Simulation summary

| crystal | symmetry | functional | result |
|---|---|---|---|
| Fe2O5RbSb | #13 | r²SCAN+U | conventional cell volume 278.5 Å³; number of formula units Z 2 |
| POBr3 | Pnma | HSE06+D3 | conventional cell volume (Z = 4) 546.8 Å³ |
| H4N2Sr3 | #166 | r²SCAN+rVV10 | conventional cell volume (hexagonal axes, Z = 3) 392.0 Å³ |
| Li4HfTi3Rh4Pb4 | P-43m | MACE-MPA-0+D3(BJ) (machine-learned potential) | conventional cell volume 254.5 Å³; number of formula units Z 1 |